cubic Si19C4 [P-43n, cubic] | DFT (r2SCAN) | total spin moment: 0.00 μB/formula unit